Computed values

- delta′-niobium(III) nitride [#194]: r2SCAN unit cell volume 42.64 Å³, number of atoms in the cell 4, volume per atom 10.66 Å³